First-principles data

SevenNet-l3i5 (machine-learned potential) predicts that aluminium phosphate tridymite (P6$_3$mc, hexagonal) has a volume of the conventional unit cell of 214.2 Å³ and a number of atoms in the cell of 12.
r²SCAN predicts that Mg2InNbO6 (R3) has a volume of the conventional unit cell (hexagonal axes, Z = 3) of 336.2 Å³.
r²SCAN predicts that Re$_4$CeB$_4$ (P4$_2$/nmc, tetragonal) has a volume of the conventional unit cell (Z = 2) of 220.3 Å³ and a volume per atom of 12.24 Å³.
r²SCAN gives Fe$_2$Ac$_2$Si$_2$C (C2/m, monoclinic) a volume of the conventional unit cell (14 atoms) of 280.8 Å³ and a volume per atom of 20.06 Å³.